* SrZn(CN2)2 in #63: r²SCAN convex hull distance ΔE_hull 0.0 meV/atom, cohesive energy of the solid 5.28 eV atom⁻¹, mass density 3.38 g cm⁻³
* Li2BaGeTeS3 in Cm: r²SCAN+rVV10 convex hull distance ΔE_hull 31 meV/atom, cohesive energy of the solid 3.98 eV atom⁻¹, mass density 3.79 g cm⁻³, E_form (SOC) -1.325 eV atom⁻¹
* V4O5(PO4)2 in P1: r²SCAN+U convex hull distance ΔE_hull 0.0 meV/atom, mass density 3.91 g cm⁻³
* CsAm(SO4)2 in #147: r²SCAN convex hull distance ΔE_hull 0.0 meV/atom, cohesive energy of the solid 4.74 eV atom⁻¹, mass density 4.26 g cm⁻³, E_form (SOC) -2.112 eV atom⁻¹
* Sr3PrRhO6 in R-3c: r²SCAN (remark: 4f levels left out) convex hull distance ΔE_hull 0.0 meV/atom, mass density 6.17 g cm⁻³
* Na2ScReO6 in R-3: r²SCAN convex hull distance ΔE_hull 35 meV/atom, cohesive energy of the solid 5.48 eV atom⁻¹, mass density 5.29 g cm⁻³, E_form (SOC) -2.394 eV atom⁻¹
* NaTbIn2Cl6 in #14: r²SCAN+rVV10 (remark: 4f levels left out) convex hull distance ΔE_hull 21 meV/atom, mass density 3.71 g cm⁻³
* Tl2NpO4 in I4/mmm: r²SCAN+U convex hull distance ΔE_hull 0.0 meV/atom, mass density 9.01 g cm⁻³
* PdCl3 in #15: r²SCAN convex hull distance ΔE_hull 0.0 meV/atom, cohesive energy of the solid 2.59 eV atom⁻¹, mass density 3.82 g cm⁻³
* GaAm2SbO7 in #74: r²SCAN convex hull distance ΔE_hull 0.0 meV/atom, cohesive energy of the solid 5.24 eV atom⁻¹, mass density 9.40 g cm⁻³, E_form (SOC) -2.547 eV atom⁻¹
* Fr2HgCl2F2 in I4/mmm: r²SCAN+rVV10 convex hull distance ΔE_hull 0.0 meV/atom, mass density 6.40 g cm⁻³, E_form (SOC) -2.075 eV atom⁻¹
* BaCu2SiSe4 in #154: r²SCAN convex hull distance ΔE_hull 11 meV/atom, cohesive energy of the solid 3.99 eV atom⁻¹, mass density 5.21 g cm⁻³ [lab value: BaCu2SiSe4 (trigonal): density = 5.281 g/cm³ (single crystal, calculated from X-ray cell)]